DFT results

r2SCAN+U predicts that W7O17(PO4)2 (P21/c) has a W-5d N(EF) per eV per W atom of 0.24, a P-3p N(EF) per eV per P atom of 0.002 and an O-2p N(EF) per eV per O atom of 0.013.

r2SCAN meta-GGA predicts that Ti5In3 (Cmmm) has a second-order elastic constant C11 of 150 GPa, a second-order elastic constant C12 of 65.9 GPa, a second-order elastic constant C13 of 89.7 GPa, a second-order elastic constant C22 of 139 GPa, a second-order elastic constant C23 of 91.7 GPa and a second-order elastic constant C33 of 124 GPa.

HSE06 hybrid DFT predicts that the (010) surface of Zn2InPN4 (Pmn21) (ending in Zn2N2 over N, from the bulk band edges) has a surface electron affinity χ of 3.17 eV.

r2SCAN meta-GGA gives Co2PdGa3 (P4/mmm) a second-order elastic constant C11 of 231 GPa, a second-order elastic constant C12 of 146 GPa, a second-order elastic constant C13 of 143 GPa, a second-order elastic constant C33 of 237 GPa, a second-order elastic constant C44 of 87.8 GPa and a second-order elastic constant C66 of 95.8 GPa.

HSE12s predicts that TiVGe (I4/mmm) has a calculated band gap of 0.00 eV.

r2SCAN+U predicts that FeCr2TiO6 (P1) has a Curie temp. of 88 K, a T_ord (mean field) of 146 K, a θCW of -95 K, a bandwidth of the spin-wave dispersion of 29 meV, a Dsw of 66 meV Å² and an exchange stiffness constant of 0.53 pJ/m.

r2SCAN+rVV10 with HSE06 band edges gives BaF2(111) contacted by Ag3Sn(100) (remark: this method failed a lab check: a barrier's change between two metals on one substrate) a barrier height ΦBn of 3.47 eV and a barrier height ΦBp of 5.37 eV.

SevenNet-l3i5 (machine-learned potential) predicts that TaTi2C3 (P-6m2) has a ΔEf of -0.30 eV/atom.

r2SCAN+rVV10 with HSE06 band edges gives BiOCl monolayer/Co(0001) (remark: this method failed a lab check: a barrier's change between two contacts, against spectra) a barrier height ΦBp of 3.823 eV.

r2SCAN meta-GGA predicts that a vacancy of Hf next to a vacancy of O in HfSiO4 (I41/amd) (remark: v_Hf–v_O(-4) may not be converged; v_Hf(-4) may not be converged) has an Eb (positive = bound) for V_Hf′′′′ + V_O^{×} → (V_Hf-V_O)′′′′ of 0.91 eV.

SevenNet-0 (machine-learned potential) predicts that Ca4PbSeI2 (P2/m) (remark: doubtful: it relaxed to a cell whose proportions differ from the given one's by over 8%; without LO-TO splitting) has an ω_max(Γ) of 170 cm^-1.

r2SCAN+U shifted to the HSE06 gap gives Li12Mo5O17 (P-1) a static refractive index n(0) of 2.21, a high-frequency dielectric constant of 4.91, a refractive index n (λ = 589 nm) of 2.24, a long-wavelength birefringence of 0.148, a birefringence (λ = 589 nm) of 0.329 and a direct optical absorption onset E_onset at 1 μm⁻¹ of 1.75 eV.

HSE06 hybrid DFT predicts that Sn4S7Se (R3m) (P = 4.5 GPa) has a calculated band gap of 1.62 eV.

r2SCAN meta-GGA gives Hg2Ti4N3 (P-3m1) an average volume per atom of 12.8 Å^3/atom.

v2-sregTM predicts that Heusler YAu2In(110) (7.3 Å thick) has a density of states N(E) averaged over approximately EF ± 0.2 eV of 0.503 states/eV per atom.

BEEF-vdW predicts that Ba2HfPdO6 (Fm-3m) has a modulus of rigidity (Hill average) of 91.35 GPa, an E_VRH of 226.1 GPa, an elastic stiffness constant C11 of 283.5 GPa, an elastic stiffness constant C12 of 73.59 GPa and an elastic stiffness constant C44 of 83.25 GPa.

DFT (PBEsol) predicts that CaRuSi3 (Cmmm) has a lowest zone-centre optic mode frequency (negative when imaginary) of 81.67 cm^-1.

HSE06 hybrid DFT gives FeTi3Te6 (R-3) a calculated band gap of 0.00 eV.

r2SCAN meta-GGA predicts that Ta5B6 deposited on GaSb(110) has an interfacial energy σ of 1.54 J/m2.

optPBE-vdW gives HgZnSeTe (Pmn21) (remark: doubtful: it includes the strain energy of another functional's geometry) a ΔEf of -0.32 eV/atom.

PET-OMat-S (machine-learned potential) gives Ti2PdN (R-3m) a lowest zone-centre optic mode frequency (negative when imaginary) of 80.50 cm^-1.

r2SCAN+rVV10 predicts that K2GeBr4 (Fdd2) has a ΔEf of -1.36 eV/atom.

r2SCAN+U gives tetragonal perovskite calcium manganite a ΔE_hull of 27 meV/atom and a density ρ of 4.61 g/cc.

r2SCAN meta-GGA gives PbNb(PO4)2 (C2/m) an electron effective mass mn* (density of states) of 4.3 m_0, an effective DOS Nc (T = 300 K) of 2.2e+20 cm^-3, a separation between the lowest conduction band and the next one of the same spin of 0.14 eV, an effective hole mass of 16 m_0, a valence-band density-of-states effective mass of 15 m_0 and an effective density of states at the valence band edge at 300 K of 1.4e+21 cm^-3.

r2SCAN+rVV10 with HSE06 band edges predicts that a lithium atom occupying a calcium lattice site in Ca4Bi2O (I4/mmm) (4c lattice site at (0, 0.5, 0) in reduced coordinates) has an ε(0/-) − Ev of 0.01 eV and an Ec − ε(0/-) of 1.42 eV.

DFT (PBEsol) predicts that Co5Pt6 (Immm) has a net magnetic moment μ of 1.04 μ_B/atom.

HSE06 hybrid DFT predicts that TaNb2Mn (Immm) has a lowest zone-centre optic mode frequency (negative when imaginary) of 135.3 cm^-1.

HSE06 hybrid DFT predicts that barium aluminum tantalate (P63mc) has a net magnetic moment μ of 0.00 μ_B/atom.

r2SCAN meta-GGA predicts that BaAlRhO4 (P-1) has a ΔEf of -2.40 eV/atom.

HSE06 hybrid DFT predicts that electrons as charge carriers in DyCuGe (P63mc) has a maximum power factor divided by relaxation time at 300 K of 4.7 ×10¹⁰ W/(m K² s), a maximum power factor divided by relaxation time at 600 K of 14 ×10¹⁰ W/(m K² s) and a maximum power factor divided by relaxation time at 900 K of 25 ×10¹⁰ W/(m K² s).

r2SCAN meta-GGA predicts that Tc3P (I-42m) has a ratio of absorption cross-section to particle volume for a small sphere suspended in water at wavelengths of 400 to 700 nm of 8.8 μm²/μm³ and a ratio of absorption cross-section to particle volume for a small sphere suspended in water at wavelengths of 700 to 1350 nm of 2.7 μm²/μm³.

r2SCAN meta-GGA gives La2Ga6Sn (P-3m1) an unscreened plasma energy of the conduction electrons of 4.66 eV, a lowest bare plasma energy over all polarisations of 4.26 eV, a lowest plasmon energy of 13.31 eV, a negative of the ratio of the real to the imaginary part of the permittivity at 633 nm of 0.38, a solar absorptance of an opaque sample of 32 % and a visible light transmittance of a 10 nm film of 16 %.